First-principles data

At the DFT (LDA) level, FeCo3Ni8 (space group P-31m) shows a total magnetic moment of 12.20 μB per formula unit.